DFT results

Q: What does DFT (r2SCAN) give for F5RhZn (C2/c)?
A: The electrons per atom (filled shells, Zn 3d) is 9.9, the band centre from the valence band top (filled shells, Zn 3d) is -4.86 eV, the electrons per atom (filled shells, Rh 4d) is 7.0, the band centre from the valence band top (filled shells, Rh 4d) is -2.03 eV, the electrons per atom (filled shells, F 2p) is 5.6 and the band centre from the valence band top (filled shells, F 2p) is -4.60 eV.

Q: What does r2SCAN+rVV10 give for PoSe2Y2 (Immm)?
A: The mean Bader charge (Y) is 1.92 e, the mean Bader charge (Po) is -1.20 e and the mean Bader charge (Se) is -1.32 e.

Task: estimate the DFT (r2SCAN) result for In12GeBi3 (P4/mmm).
Answer: reflectance (450 nm) 82 %, reflectance (550 nm) 81 %, reflectance (633 nm) 80 % and reflectance (650 nm) 81 %

Task: estimate the DFT (r2SCAN) result for wurtzite-derived zinc titanium nitride (at a temperature of 300 K).
Answer: frequency below which heat is carried (50%) 62 cm-1 and frequency below which heat is carried (90%) 117 cm-1

Task: estimate the DFT (r2SCAN) result for Y2Zn3Ga (Pmm2).
Answer: width of hyperbolic range 0.00 eV and mean interband ε2 from 800 to 2500 nm 22

Q: What does PET-OMAD-S (machine-learned potential) give for As3Ga4N (Pmm2)?
A: The volume is 19.3 Å³ per atom.

Q: What does DSH give for H2IK (P2_1/m)?
A: The theoretical smallest direct gap is 7.569 eV.

Task: estimate the hybrid DFT (HSE06) result for a nearest-neighbor Va_La–Sr_La pair in A-lanthanum(III) oxide (remark: Sr_La–v_La(+1) can rearrange into a lower defect; the host may rearrange around Sr_La–v_La(+1); a lower state of Sr_La–v_La(+1) may be missing; the host may rearrange around Sr_La(+1); the host may rearrange around v_La(0)).
Answer: binding energy (positive if they attract) (Fermi level at the host's own trapped hole's level) 1.52 eV

Q: What does r2SCAN+rVV10 give for ClHIPa (R3m)?
A: The states at the Fermi level per eV per atom of its element (Pa 6d) is 0.060, the states at the Fermi level per eV per atom of its element (Pa 5f) is 0.15, the states at the Fermi level per eV per atom of its element (H 1s) is 0.001, the states at the Fermi level per eV per atom of its element (I 5p) is 0.003 and the states at the Fermi level per eV per atom of its element (Cl 3p) is 0.001.

Q: What does DFT (r2SCAN) give for CaPRu2Si (I4mm)?
A: The root mean square Fermi speed is 0.42 ×10⁶ m/s, the coupling weighted logarithmic mean phonon energy is 23 meV, the coupling weighted root mean square phonon energy is 29 meV, the lambda times mean square phonon energy is 340 meV², the phonon energy below which half of lambda lies is 23 meV and the highest phonon energy is 50 meV.

Task: estimate the DFT (r2SCAN) result for a Va_Ag^× center (site 6 of 8) in Ag8CuIn3 (P3m1) (48-atom host supercell, chemical potentials taken from the elemental phases) (remark: doubtful: the cells may differ in a second way, such as a distortion that only some of them made, so their differences needn't come from the stated change).
Answer: defect formation energy 0.54 eV

Task: estimate the hybrid DFT (HSE06) result for Cu on Zn's site in stannite Cu2ZnSiS4 (I-42m).
Answer: transition level above valence band (0/-1) 0.35 eV and transition level below conduction band (0/-1) 2.19 eV

Q: What does r2SCAN with HSE06 band edges give for a Ti_Ta center in orthorhombic bismuth orthotantalate (remark: further charges may be stable)?
A: The unpaired electrons (charge +2) is 1 and the unpaired electrons (charge -1) is 0.00.

Task: estimate the hybrid DFT (HSE06) result for lutetium dioxycarbonate (Lu2O2(CO3)) (C2/c).
Answer: theoretical least direct gap 6.53 eV

Q: What does DFT (r2SCAN) give for AgBa6Zn5 (Cmmm)?
A: The elastic constant (C11) is 44.0 GPa, the elastic constant (C12) is 11.0 GPa, the elastic constant (C13) is 15.5 GPa, the elastic constant (C22) is 43.3 GPa, the elastic constant (C23) is 15.4 GPa and the elastic constant (C33) is 38.0 GPa.

Q: What does r2SCAN+DMFT at 600 K with no U on the anions and a fixed double counting, paramagnetic give for Co3MoN4 (P-43m) (double counting: fixed, bands: r2scan, kelvin: 600)?
A: The paramagnet's gap by DMFT is 0.0 eV, the paramagnet's largest lasting local moment along one axis by DMFT is 0.49 μB and the largest instantaneous local moment along one axis by DMFT is 1.70 μB.